We ran r²SCAN+rVV10 on Pu3TeCl7 (P3m1, trigonal) and found that its mean Pu Bader volume is 21.3 Å3, its mean Te Bader volume is 49.1 Å3 and its mean Cl Bader volume is 34.7 Å3.

When Ba3AgZn2 (P4/mmm, tetragonal) is calculated with r2SCAN, the volume-normalised absorption cross-section of a small spherical particle in water over 400–700 nm is 34 μm²/μm³ and the volume-normalised absorption cross-section of a small spherical particle in water over 700–1350 nm is 10 μm²/μm³.